When NaCl-type GeAs is calculated with DFT (PBEsol), the cell volume per atom is 19.1 A^3/atom. When CaPdBi2 (space group P4/nmm, No. 129) is calculated with r²SCAN+rVV10, the cell volume per atom is 25.7 A^3/atom. We ran DFT (PBEsol) on Ba2MgB2N4 (space group I-42d, No. 122) and found that its cell volume per atom is 16.8 A^3/atom. When Ca3S2Te (space group P-3m1, No. 164) is calculated with DFT (PBEsol), the cell volume per atom is 25.0 A^3/atom. When Zn2Ga5Sn (space group Immm, No. 71) is calculated with r2SCAN meta-GGA, the cell volume per atom is 18.5 A^3/atom. When YScSi2 (space group Amm2, No. 38) is calculated with r2SCAN meta-GGA, the cell volume per atom is 20.0 A^3/atom. When Cs2AgAuTiS4 (space group C222, No. 21) (pressure: 2 GPa) is calculated with DFT (PBEsol), the cell volume per atom is 25.0 A^3/atom. When Y4Te3 (space group I-43d, No. 220) is calculated with r²SCAN+rVV10, the cell volume per atom is 26.8 A^3/atom. We ran r2SCAN meta-GGA on Sr8Au2P (space group P-1, No. 2) and found that its cell volume per atom is 43.1 A^3/atom. When Ca2Ir3ZnAl4 (space group P-4m2) is calculated with r2SCAN meta-GGA, the cell volume per atom is 18.2 A^3/atom. When Sc4C5 (space group Pbam, No. 55) is calculated with r2SCAN meta-GGA, the cell volume per atom is 12.8 A^3/atom. We ran MACE-MPA-0 (machine-learned potential) on In2CoNiSn2 (space group R3m, No. 160) and found that its cell volume per atom is 19.9 A^3/atom. We ran r2SCAN meta-GGA on Hf2Ta6SiGe3 (space group C2) and found that its cell volume per atom is 17.1 A^3/atom. When Ti4CoAu (space group P4/mmm, No. 123) is calculated with r2SCAN meta-GGA, the cell volume per atom is 15.7 A^3/atom. We ran DFT (PBEsol) on Ti3VC3N (space group R3m, No. 160) and found that its cell volume per atom is 9.4 A^3/atom. When Al2NbVO8 (space group F-43m, No. 216) (superlattice with a 1 + 1 repeat) is calculated with DFT (PBEsol), the cell volume per atom is 11.6 A^3/atom.